Simulation summary

According to r²SCAN+rVV10, Hf₄ZrCo₅ (P4/mmm, No. 123) has a magnetic moment of 4.83 μB per formula unit.
At the vdW-DF2 level, daubréelite (iron chromium sulfide) shows a magnetic moment of 2.00 μB per formula unit.
According to DFT-PBE, BSeF (Amm2, No. 38) has a magnetic moment of 0.00 μB per formula unit.
According to DFT-r2SCAN, Cu₈In₆RhSnO₁₆ (P1, No. 1) (remark: the magnetic order is undecided) has a magnetic moment of 0.99 μB per formula unit.
According to DFT-r2SCAN, iron palladium (Pm3̄m, No. 221) (remark: not the ground state) has a magnetic moment of 3.55 μB per formula unit.
According to DFT-HSE06, MgIn₂SiAs₄ (I4̄, No. 82) has a magnetic moment of 0.00 μB per formula unit.
According to r²SCAN+rVV10, CsInBr₃ (P2₁/c, No. 14) has a magnetic moment of 0.00 μB per formula unit.
At the DFT-PBEsol level, CoTi (P3̄m1, No. 164) (remark: another spin order may be lower) shows a magnetic moment of 1.38 μB per formula unit.
According to DFT-PBE, LuPd2Al (Fm-3m) has a magnetic moment of 0.00 μB per formula unit.
According to r²SCAN+rVV10, Cs2Pt3US6 (Fmmm) has a magnetic moment of 2.00 μB per formula unit.
At the DFT-HSE06 level, VZnCd₂Sn₃ (C2/m, No. 12) (remark: not the ground state) shows a magnetic moment of 2.92 μB per formula unit.
At the DFT-PBEsol level, NpCuPO (P4/nmm, No. 129) (remark: other calculations of this phase find no net moment) shows a magnetic moment of 3.04 μB per formula unit.
At the DFT-r2SCAN level, PbBi₄Si₅O₁₈ (Pm, No. 6) shows a magnetic moment of 0.00 μB per formula unit.
At the r²SCAN+rVV10 level, InAlSb₂ (R3m, No. 160) shows a magnetic moment of 0.00 μB per formula unit.
At the DFT-r2SCAN level, Mn₂Zn₅Ga (Pbam, No. 55) shows a magnetic moment of 0.00 μB per formula unit.
At the DFT-r2SCAN level, TaMnCo₄ (F4̄3m, No. 216) shows a magnetic moment of 9.29 μB per formula unit.
According to DFT-r2SCAN, SrCdGeS₄ (Ama2, No. 40) has a magnetic moment of 0.00 μB per formula unit.
At the r²SCAN+rVV10 level, NaZr₄Se₈ (R3̄m, No. 166) shows a magnetic moment of 0.00 μB per formula unit.
According to r²SCAN+rVV10, V₂Mo₂O₁₁ (R3̄m, No. 166) has a magnetic moment of 0.00 μB per formula unit.
According to r²SCAN+D4, β-NaFeO2-type zinc germanium nitride has a magnetic moment of 0.00 μB per formula unit.
According to DFT-r2SCAN, tantalum(IV) sulfide (P6₃/mmc, No. 194) (remark: the magnetic order is undecided) has a magnetic moment of 0.7 μB per formula unit.
According to r²SCAN+rVV10, Ca5GeAs2 (Cmcm) has a magnetic moment of 0.00 μB per formula unit.
At the r²SCAN+U level, BaNi₂TiO₆ (C2/m, No. 12) shows a magnetic moment of 0.00 μB per formula unit.
According to DFT-PBEsol, SrCoCO2 (P4/mmm) (remark: another spin order may be lower) has a magnetic moment of 0.67 μB per formula unit.